Computed values

crystal  space group  method  remark  result
Sn3AlN  No. 221  PET-OMat-S (machine-learned potential)  -  cell volume 108.8 Å³; number of atoms in the cell 5; volume per atom 21.75 Å³
Ni14AlSn  No. 123  r2SCAN meta-GGA  -  conventional cell volume 179.2 Å³; number of formula units Z 1
NiFe  No. 123  DFT (PBEsol)  -  cell volume V (6 atoms) 64.38 Å³
Zr2NiAu  No. 26  DFT (PBEsol)  -  volume of the conventional unit cell 144.5 Å³; number of atoms in the cell 8
Mn6FeCo5  No. 71  r2SCAN meta-GGA  doubtful: the cell isn't fully relaxed  volume of the conventional unit cell 279.5 Å³; number of formula units Z 2
Bi4I3Br  No. 8  MACE-MPA-0+D3(BJ) (machine-learned potential)  -  unit cell volume 624.6 Å³; number of formula units Z 2
Ag4Sn2S2TeSe3  P1  HISS  -  unit cell volume 329.8 Å³; number of atoms in the cell 12
Ag3CuAu2Sn2  No. 6  DFT (PBEsol)  -  conventional cell volume 140.7 Å³; number of formula units Z 1
Ga3AlN2P2  Cm  PET-OMAD-S (machine-learned potential)  -  unit cell volume (16 atoms) 247.3 Å³
vacancy-ordered double perovskite Rb2TeBr6  -  r²SCAN+rVV10  -  volume of the conventional unit cell (36 atoms) 1225 Å³
IO2F  No. 19  r²SCAN+D4  -  unit-cell volume 232.5 Å³; number of atoms in the cell 16
TiTa2NbC4  P2/m  PET-MAD-S 1.6 (machine-learned potential)  -  cell volume 87.23 Å³; number of atoms in the cell 8